Calculated properties

Formula & Symmetry & System & Theory & Remark & Result \\
\hline
rhombohedral MgPdF$_{6}$ (01-12)/orthorhombic SiS$_{2}$ (100) & - & - & r2SCAN+rVV10 & - & ideal work of separation (W$_{sep}$) 0.19 J m-2; closest atomic contact across the interface 2.90 angstrom; interfacial dipole energy 0.96 eV \\
CuAu4Ga2 & R-3m & - & r²SCAN & - & position of the reflectivity dip 480 nm; reflectance at the dip 48 % \\
beta-zinc diphosphide & P2$_{1}$/c & (110)-oriented surface, terminated by 2 Zn over ZnP, from the bulk band edges & HSE06 & - & surface IP 4.80 eV \\
orthorhombic Bi$_{3}$InTe$_{6}$ & Cmc2$_{1}$ & - & r2SCAN+rVV10 & - & formation energy relative to the convex hull 111 meV atom⁻¹; crystal binding energy relative to isolated atoms 2.73 eV atom⁻¹; mass density 7.12 g/cm^3; formation energy with SOC -0.131 eV atom⁻¹ \\
trigonal hafnium(IV) selenide (HfSe$_{2}$) & P-3m1 & - & r2SCAN+rVV10 & - & κ$_{ph}$,a (300 K, r2SCAN BTE) 11.48 W m⁻¹ K⁻¹; b-axis lattice thermal conductivity at 300 K from the Boltzmann transport equation with r2SCAN 11.48 W m⁻¹ K⁻¹; c-axis lattice thermal conductivity at 300 K from the Boltzmann transport equation with r2SCAN 2.22 W m⁻¹ K⁻¹; thermal-conductivity-weighted median phonon mean free path at 300 K from r2SCAN BTE calculations 69.5 nm; isotopically pure average lattice thermal conductivity at 300 K (r2SCAN, BTE) 8.47 W m⁻¹ K⁻¹; Γ$_{4ph}$/Γ$_{total}$ of heat-carrying phonons at 300 K (r2SCAN, BTE) 5.8 % \\
monoclinic Y$_{6}$P$_{2}$Te$_{3}$Se & C2/m & - & r2SCAN+rVV10 & - & ρλ along the worst axis 58.6 ×10⁻¹⁶ Ω m² \\
YMnCrO6 & P-31c & - & r2SCAN+U & has imaginary modes & most imaginary phonon frequency -200 cm⁻¹; frequency of the highest phonon mode 743 cm⁻¹ \\
tetragonal MgHgS$_{2}$ & P-4m2 & holes in the valence band & HSE06 with spin–orbit coupling & - & Seebeck coefficient S at T = 300 K and doping concentration 1e+18 cm⁻³ 570 μV K⁻¹; Seebeck coefficient S at T = 300 K and doping concentration 1e+19 cm⁻³ 374 μV K⁻¹; Seebeck coefficient S at T = 300 K and doping concentration 1e+20 cm⁻³ 191 μV K⁻¹; Seebeck coefficient S at T = 300 K and doping concentration 1e+21 cm⁻³ 74 μV K⁻¹ \\
BiMnSe2Br & Pnma & - & r2SCAN+rVV10 & - & formation energy relative to the convex hull 0.0 meV atom⁻¹; crystal binding energy relative to isolated atoms 3.36 eV atom⁻¹; mass density 6.53 g/cm^3; formation energy with SOC -0.732 eV atom⁻¹ \\
cubic calcium fluorotitanate (CaTiF$_{6}$) & Fm-3m & - & r2SCAN-L & - & heat of formation -3.76 eV atom⁻¹ \\
BiCoO(AsO4) & P-1 & - & r2SCAN+U & - & Co quadrupolar coupling constant C$_{Q}$ (absolute value) 85.1 MHz; highest nuclear quadrupole resonance frequency of cobalt 16.8 MHz; electric field gradient V$_{zz}$ at As -3.10 ×10²¹ V/m²; EFG asymmetry parameter η at the As site 0.54; As quadrupolar coupling constant C$_{Q}$ (absolute value) 23.3 MHz; highest nuclear quadrupole resonance frequency of arsenic 12.2 MHz \\
monoclinic Rb$_{3}$KAu$_{2}$As$_{2}$ & Pm & - & r2SCAN+rVV10 & - & electron effective mass m$_{e}$* along the b direction 0.18 m0; effective mass of electrons at an angle of 14° to [10−1] 0.59 m0; effective mass of electrons at an angle of 12° to [101] 0.82 m0 \\
orthorhombic PdPt$_{2}$B & Cmcm & - & r²SCAN & - & interband part of Im ε(ω) at a photon energy of 3 eV 14; interband part of Im ε(ω) at a photon energy of 5 eV 7.6 \\
orthorhombic mercury(II) metavanadate (HgV$_{2}$O$_{6}$) & Pbcn & - & r2SCAN+rVV10 & - & shear modulus 41 GPa; modulus of elasticity 111 GPa \\
Rb2BeSnTe4 & Fddd & - & r2SCAN+rVV10 & - & average volume per atom 37.8 A^3/atom \\
orthorhombic CaScNi$_{10}$ & Pmmm & - & r²SCAN & - & ρλ along the worst axis 14.5 ×10⁻¹⁶ Ω m²; transport spin polarization P$_{t}$ 19 % \\